First-principles data

MgIn$_2$S$_4$ (Imma) by DD-RSH-CAM with spin-orbit coupling → calculated energy by which the lowest direct gap exceeds the band gap with the DD-RSH-CAM functional 0.00 eV
SrMg$_2$N$_2$ (P-3m1) by DD-RSH-CAM with spin-orbit coupling → calculated energy by which the lowest direct gap exceeds the band gap with the DD-RSH-CAM functional 0.00 eV
Ag$_2$GeS$_3$ (Cmc2$_1$) by DD-RSH-CAM with spin-orbit coupling → calculated energy by which the lowest direct gap exceeds the band gap with the DD-RSH-CAM functional 0.17 eV
PrAg3Te3 (#148) by DD-RSH-CAM (remark: 4f levels left out) → calculated energy by which the lowest direct gap exceeds the band gap with the DD-RSH-CAM functional 0.21 eV
BiSbO$_4$ (P-1) by DD-RSH-CAM with spin-orbit coupling → calculated energy by which the lowest direct gap exceeds the band gap with the DD-RSH-CAM functional 0.06 eV
ordered Mg$_{0.25}$Zn$_{0.75}$Te (I-42m) by DD-RSH-CAM with spin-orbit coupling → calculated energy by which the lowest direct gap exceeds the band gap with the DD-RSH-CAM functional 0.00 eV
MgHg$_2$Se$_3$ (Cmc2$_1$) by DD-RSH-CAM with spin-orbit coupling → calculated energy by which the lowest direct gap exceeds the band gap with the DD-RSH-CAM functional 0.00 eV
Be$_2$Si$_2$As$_3$P (C2) by DD-RSH-CAM with spin-orbit coupling → calculated energy by which the lowest direct gap exceeds the band gap with the DD-RSH-CAM functional 0.06 eV
MgGe$_2$O$_5$ (Pbam) by DD-RSH-CAM with spin-orbit coupling → calculated energy by which the lowest direct gap exceeds the band gap with the DD-RSH-CAM functional 0.00 eV